With r2SCAN meta-GGA, we obtain for TaNb2N3 [#11] (-1% uniaxial strain along [001]) a longest distance from N to its first shell of neighbours of 2.296 Å and a mean transverse strain of 0.388 %.

Calculations on Ta2Nb2V3N7 [#12] (+1.2% biaxial strain in the (001) plane) with r2SCAN meta-GGA yield a longest distance from N to its first shell of neighbours of 2.357 Å and a strain normal to the (001) plane of -1.250 %.

With GGA-PBEsol, we obtain for SnGeSiN4 [#8] (-1% biaxial strain in the (001) plane) a longest distance from N to its first shell of neighbours of 2.130 Å and a strain normal to the (001) plane of 0.390 %.